Calculated properties

[r2SCAN+rVV10] hexagonal Ti2AlC (0001) on a monoclinic ZnV2O6 (10-1) substrate (remark: this method failed a lab check: work of separation): interfacial work of separation = 5.50 J/m2
[r2SCAN+rVV10] tetragonal WO3 (001) on a tetragonal AgTcO4 (001) substrate: interfacial work of separation = 0.635 J/m2, shortest nearest-neighbor distance across the interface = 2.22 angstrom, dipole potential step across the interface = 0.737 eV
[r2SCAN+rVV10] F-43m ZnTe(110) on I4/mmm OsAl2(001), fit 2: interfacial work of separation = 1.10 J/m2, shortest nearest-neighbor distance across the interface = 2.47 angstrom, dipole potential step across the interface = 1.46 eV
[r2SCAN+rVV10] tetragonal Ba2OTe (001) on a cubic YN (100) substrate, coincidence cell 2: interfacial work of separation = 0.438 J/m2, shortest nearest-neighbor distance across the interface = 3.13 angstrom, dipole potential step across the interface = -0.332 eV
[r2SCAN+rVV10] Fe (110) in contact with BaO-terminated BaSnO3 (001) (cubic perovskite structure) (remark: this method failed a lab check: a work of adhesion's change between two substrates): interfacial work of separation = 0.99 J/m2, work of adhesion (lesser of the work of separation and twice the metal surface energy) = 0.99 J/m2, equilibrium contact angle = 131 degrees
[r2SCAN+rVV10] Fm-3m RbI(100) on Cmc21 Rb2S3(100): interfacial work of separation = 0.192 J/m2, shortest nearest-neighbor distance across the interface = 3.12 angstrom, dipole potential step across the interface = -0.753 eV
[r2SCAN+rVV10] B2 ThTe (110) on a H-phase Ti2AlN (0001) substrate: interfacial work of separation = 2.72 J/m2, shortest nearest-neighbor distance across the interface = 2.81 angstrom, contact potential Vc = -2.24 eV
[r2SCAN+rVV10] Mg(0001) on TiSi(110) (FeB structure): interfacial work of separation = 1.60 J/m2, work of adhesion (lesser of the work of separation and twice the metal surface energy) = 1.33 J/m2, equilibrium contact angle = 0 degrees, interfacial spacing d = 1.88 angstrom
[r2SCAN+rVV10] orthorhombic Na2PtO2 (011) on a tetragonal Ca3BN3 (110) substrate: interfacial work of separation = 0.78 J/m2, shortest nearest-neighbor distance across the interface = 2.43 angstrom, dipole potential step across the interface = -1.65 eV
[r2SCAN+rVV10] MAX-phase Zr2InN (0001) on a hexagonal Pt2B (0001) substrate: interfacial work of separation = 5.18 J/m2, shortest nearest-neighbor distance across the interface = 2.63 angstrom, contact potential Vc = -0.844 eV
[r2SCAN+rVV10] tetragonal CdGeAs2 (110) on a trigonal CaMg2N2 (10-11) substrate: interfacial work of separation = 0.824 J/m2, shortest nearest-neighbor distance across the interface = 2.00 angstrom, dipole potential step across the interface = 2.05 eV
[r2SCAN+rVV10] NiAl (110) in contact with CaO (110) (rock salt structure) (remark: this method failed a lab check: a work of adhesion's change between two substrates): interfacial work of separation = 1.62 J/m2, work of adhesion (lesser of the work of separation and twice the metal surface energy) = 1.62 J/m2, equilibrium contact angle = 101 degrees